NpO5C (#44)
functional: r2SCAN+rVV10
unit cell volume (Z = 2): 184.7 Å³